DFT results

compound  symmetry  system  theory  remark  result
vysotskite (PdS)  P42/m  electrons  HSE06+SOC  -  Seebeck coefficient at 900 K (doping 1e+18 per cm³) -414 μV/K; Seebeck coefficient at 900 K (doping 1e+19 per cm³) -344 μV/K; Seebeck coefficient at 900 K (doping 1e+20 per cm³) -164 μV/K
As2CaP  P-1  -  Boltzmann equation in r2SCAN  -  share of the lattice thermal conductivity that is tunnelling between modes at 300 K by the Boltzmann equation in r2SCAN 3.15 %; mean width of the phonons, as a share of their frequency, at 300 K by the Boltzmann equation in r2SCAN 1.75 %
Sr2IrRuFe2Sn4  C222  -  DFT-PBEsol  -  lowest optical phonon at the zone centre (negative if imaginary) -39.06 cm⁻¹
Ga2PtRh3  P2/m  -  DFT-r2SCAN  -  volume 14 Å³/atom
Au2CoNi3Si6  P4mm  -  MACE-MPA-0 (machine-learned potential)  doubtful: it relaxed to a cell whose proportions differ from the given one's by over 8%; without LO-TO splitting  top optical phonon 350 cm-1
Pb3Ru2Sn  Fmm2  -  DFT-PBEsol  -  bulk modulus 114 GPa
AlMgSc2  P4/mmm  -  DFT-r2SCAN  -  electrons per atom (filled shells, Sc 3d) 2.0; band centre from the Fermi level (filled shells, Sc 3d) -1.31 eV; electrons per atom (filled shells, Al 3p) 2.7; band centre from the Fermi level (filled shells, Al 3p) -2.31 eV
yttrium oxyfluoride (YOF)  P21/c  -  DFT-r2SCAN  -  vibrational free energy (50 K) 55 meV/atom; vibrational free energy (100 K) 54 meV/atom; vibrational free energy (200 K) 44 meV/atom; vibrational free energy (298 K) 26 meV/atom; vibrational free energy (600 K) -69 meV/atom; vibrational free energy (1000 K) -251 meV/atom